First-principles data

Within r2SCAN+rVV10, Cs2KNaOAt2 (Immm) (remark: doubtful: the cell and its end members may not have kept one structure) is found to have an enthalpy of mixing ΔH_mix from the I4/mmm end members Cs2Na2OAt2 and Cs2K2OAt2 of -1.307 meV per atom.